SnGe3S4 (Pm), -2.4% biaxial strain in the (001) plane | r2SCAN+rVV10 | d_max from Sn to its first coordination shell 2.663 Å | ε_zz (z normal to the (001) plane) 1.323 %